Formula	Symmetry	Functional	Result
Cu2ZrTeSe2	C2/m	r2SCAN meta-GGA	VBM-referenced center of mass of the occupied Te 5p partial DOS -3.65 eV; Se 4p electron count per atom (filled states) 4.6; VBM-referenced center of mass of the occupied Se 4p partial DOS -3.64 eV
Cu6MnCm4S10	P-1	r2SCAN meta-GGA	centroid of the occupied Cm 5f PDOS (VBM set to zero) -3.21 eV; S 3p electron count per atom (filled states) 4.8; VBM-referenced center of mass of the occupied S 3p partial DOS -3.64 eV
Rb3Ag2NpBr9	P-3m1	r²SCAN+U	VBM-referenced center of mass of the occupied Np 5f partial DOS -2.23 eV; Br 4p electron count per atom (filled states) 5.5; VBM-referenced center of mass of the occupied Br 4p partial DOS -2.57 eV
MnGe5Cl12	C2/m, no. 12	r²SCAN+U+rVV10	VBM-referenced center of mass of the occupied Cl 3p partial DOS -2.68 eV
Cu2PuI8	C2/m, no. 12	r²SCAN+U+rVV10	VBM-referenced center of mass of the occupied I 5p partial DOS -1.88 eV
C8H24Cl2S2Sb2Sn	P21/c	r²SCAN+rVV10	VBM-referenced center of mass of the occupied Sb 5s partial DOS -9.86 eV; Sb 5p electron count per atom (filled states) 2.3; H 1s electron count per atom (filled states) 0.6; VBM-referenced center of mass of the occupied H 1s partial DOS -4.99 eV; S 3p electron count per atom (filled states) 4.7; VBM-referenced center of mass of the occupied S 3p partial DOS -1.27 eV
RbHgPaCl6	P-31c, no. 163	r²SCAN+rVV10	VBM-referenced center of mass of the occupied Pa 5f partial DOS -2.92 eV; Cl 3p electron count per atom (filled states) 5.3; VBM-referenced center of mass of the occupied Cl 3p partial DOS -3.17 eV
Rb3LiPu2S6	C2/m, no. 12	r²SCAN+rVV10	VBM-referenced center of mass of the occupied S 3p partial DOS -1.81 eV
SiAsS	P-1, no. 2	r²SCAN+rVV10	VBM-referenced center of mass of the occupied S 3p partial DOS -3.54 eV
ZnPuCl6	P-31m, no. 162	r²SCAN+rVV10	VBM-referenced center of mass of the occupied Cl 3p partial DOS -1.83 eV
Cs2InGaS4	Fddd, no. 70	r²SCAN+rVV10	VBM-referenced center of mass of the occupied Ga 4s partial DOS -6.72 eV; Ga 4p electron count per atom (filled states) 1.7; S 3p electron count per atom (filled states) 4.8; VBM-referenced center of mass of the occupied S 3p partial DOS -1.38 eV
Rb2CeSnSe4	P2/m, no. 10	r²SCAN+rVV10	VBM-referenced center of mass of the occupied Sn 5s partial DOS -5.32 eV; Sn 5p electron count per atom (filled states) 1.7; Se 4p electron count per atom (filled states) 4.7; VBM-referenced center of mass of the occupied Se 4p partial DOS -2.19 eV